DFT-r2SCAN run on RuY₅ [P4/mmm] finished: Bader volume averaged over Y sites = 27.7 Å³, Bader volume averaged over Ru sites = 33.5 Å³
r²SCAN+U run on CuMg6ZnO8 [P4/mmm] finished: Bader volume averaged over Cu sites = 8.5 Å³, Bader volume averaged over Mg sites = 4.5 Å³, Bader volume averaged over Zn sites = 8.4 Å³, Bader volume averaged over O sites = 13.3 Å³
DFT-r2SCAN run on ordered Hf₀.₅Zr₄.₅Zn [P4/mmm] finished: Bader volume averaged over Hf sites = 24.5 Å³, Bader volume averaged over Zr sites = 20.7 Å³, Bader volume averaged over Zn sites = 23.3 Å³
r²SCAN+rVV10 run on AmS₃Tl₃ [P2₁/m] finished: Bader volume averaged over Tl sites = 34.0 Å³, Bader volume averaged over Am sites = 19.9 Å³, Bader volume averaged over S sites = 27.2 Å³
DFT-r2SCAN run on AlNi₃Y₃ [Cmcm] finished: Bader volume averaged over Y sites = 16.8 Å³, Bader volume averaged over Ni sites = 22.7 Å³, Bader volume averaged over Al sites = 15.6 Å³
DFT-r2SCAN run on Ag₆Au₅ [C2/m] finished: Bader volume averaged over Ag sites = 17.0 Å³, Bader volume averaged over Au sites = 19.3 Å³
DFT-r2SCAN run on Ni4GeSi3 [Pm] finished: Bader volume averaged over Ni sites = 12.0 Å³, Bader volume averaged over Ge sites = 13.8 Å³, Bader volume averaged over Si sites = 12.1 Å³
r²SCAN+rVV10 run on As₂ORb₂Sc₂ [I4/mmm] finished: Bader volume averaged over Rb sites = 28.4 Å³, Bader volume averaged over Sc sites = 10.6 Å³, Bader volume averaged over As sites = 37.9 Å³, Bader volume averaged over O sites = 14.6 Å³
DFT-r2SCAN run on MnRu₄Ti₅ [P4/mmm] finished: Bader volume averaged over Ti sites = 9.4 Å³, Bader volume averaged over Mn sites = 16.8 Å³, Bader volume averaged over Ru sites = 19.7 Å³
r²SCAN+rVV10 run on Cl₆Eu₂K [P3̄1m] finished: Bader volume averaged over K sites = 21.8 Å³, Bader volume averaged over Eu sites = 18.4 Å³, Bader volume averaged over Cl sites = 37.0 Å³
DFT-r2SCAN run on Ag₁₅Sr₂Zn₂ [R3̄m] finished: Bader volume averaged over Sr sites = 19.9 Å³, Bader volume averaged over Ag sites = 20.2 Å³, Bader volume averaged over Zn sites = 17.5 Å³
DFT-r2SCAN run on Ca₂Ga₂Mg₃ [C2/m] finished: Bader volume averaged over Ca sites = 16.3 Å³, Bader volume averaged over Mg sites = 14.7 Å³, Bader volume averaged over Ga sites = 47.3 Å³
r²SCAN+U run on La3Mn2Sb3O14 [R-3m] finished: Bader volume averaged over La sites = 17.9 Å³, Bader volume averaged over Mn sites = 10.9 Å³, Bader volume averaged over Sb sites = 9.1 Å³, Bader volume averaged over O sites = 13.7 Å³
DFT-r2SCAN run on Fe₅Pd₂Pt₅ [C2/m] finished: Bader volume averaged over Fe sites = 10.4 Å³, Bader volume averaged over Pd sites = 15.0 Å³, Bader volume averaged over Pt sites = 17.7 Å³
DFT-r2SCAN run on GdKO₈Te₂ [Cmcm] finished: Bader volume averaged over K sites = 18.1 Å³, Bader volume averaged over Gd sites = 14.5 Å³, Bader volume averaged over Te sites = 8.8 Å³, Bader volume averaged over O sites = 13.9 Å³
DFT-r2SCAN run on B₂Rh₂Sr [Fddd] finished: Bader volume averaged over Sr sites = 17.1 Å³, Bader volume averaged over Rh sites = 18.7 Å³, Bader volume averaged over B sites = 10.5 Å³